Calculated properties

tetragonal MoSb (space group P4/nmm, #129) by r²SCAN+rVV10 -> density of states at the Fermi level with spin-orbit coupling 0.50 per eV per atom
orthorhombic Au2RhSr3 (space group Pnma, #62) by DFT-r2SCAN -> density of states at the Fermi level with spin-orbit coupling 0.56 per eV per atom
SrIrPdSn2 (space group P4/nmm) by DFT-r2SCAN -> density of states at the Fermi level with spin-orbit coupling 0.51 per eV per atom
cubic Al2PdIr (space group Fm-3m, #225) by DFT-r2SCAN -> density of states at the Fermi level with spin-orbit coupling 0.40 per eV per atom
Pt2Cu5Au2 (space group C2/m) by DFT-r2SCAN -> density of states at the Fermi level with spin-orbit coupling 0.39 per eV per atom
Sr4CuSn8 (space group Pmm2) by DFT-r2SCAN -> density of states at the Fermi level with spin-orbit coupling 0.52 per eV per atom
cubic SnAuPdRh (space group F-43m, #216) by DFT-r2SCAN -> density of states at the Fermi level with spin-orbit coupling 0.55 per eV per atom
trigonal Rh2BiBa3O9 (space group P-3m1, #164) by DFT-r2SCAN -> density of states at the Fermi level with spin-orbit coupling 0.24 per eV per atom
monoclinic Bi2AgBa2 (space group C2/m, #12) by r²SCAN+rVV10 -> density of states at the Fermi level with spin-orbit coupling 0.08 per eV per atom
hexagonal yttrium monotelluride (space group P63/mmc, #194) by r²SCAN+rVV10 -> density of states at the Fermi level with spin-orbit coupling 0.40 per eV per atom
hexagonal InPd6Sb2 (space group P-62m, #189) by DFT-r2SCAN -> density of states at the Fermi level with spin-orbit coupling 0.19 per eV per atom
orthorhombic PdTh2Pm (space group Cmcm, #63) by DFT-r2SCAN -> density of states at the Fermi level with spin-orbit coupling 0.99 per eV per atom
CrRh4Pt (space group Pmmm) by DFT-r2SCAN -> density of states at the Fermi level with spin-orbit coupling 1.15 per eV per atom, atomization energy per atom with SOC 5.03 eV per atom
Eu2IrGa3 (space group P63/mmc) by DFT-r2SCAN -> density of states at the Fermi level with spin-orbit coupling 0.99 per eV per atom
monoclinic NbHfLaN3 (space group P21/m, #11) by DFT-r2SCAN -> density of states at the Fermi level with spin-orbit coupling 0.31 per eV per atom, atomization energy per atom with SOC 6.70 eV per atom
monoclinic Zn2Pt8Nb (space group C2/m, #12) by DFT-r2SCAN -> density of states at the Fermi level with spin-orbit coupling 0.69 per eV per atom, atomization energy per atom with SOC 5.05 eV per atom
monoclinic Sn2La5O12 (space group C2/m, #12) by DFT-r2SCAN -> density of states at the Fermi level with spin-orbit coupling 0.51 per eV per atom
orthorhombic Ru3W (space group Pmm2, #25) by DFT-r2SCAN -> density of states at the Fermi level with spin-orbit coupling 0.85 per eV per atom, atomization energy per atom with SOC 6.48 eV per atom
tetragonal Ga2PtTi (space group P4/mmm, #123) by DFT-r2SCAN -> density of states at the Fermi level with spin-orbit coupling 0.46 per eV per atom
monoclinic Sn2MnTl3Te6 (space group C2/m, #12) by r²SCAN+rVV10 -> density of states at the Fermi level with spin-orbit coupling 0.50 per eV per atom
Sc8PdAu2 (space group C2/m) by DFT-r2SCAN -> density of states at the Fermi level with spin-orbit coupling 0.45 per eV per atom
monoclinic Sc6Ge2AsTe3 (space group C2/m, #12) by DFT-r2SCAN -> density of states at the Fermi level with spin-orbit coupling 0.24 per eV per atom
orthorhombic PaYS3 (space group Pnma, #62) by DFT-r2SCAN -> density of states at the Fermi level with spin-orbit coupling 0.31 per eV per atom
tetragonal Au12PtPd3 (space group P4/mmm, #123) by DFT-r2SCAN -> density of states at the Fermi level with spin-orbit coupling 0.37 per eV per atom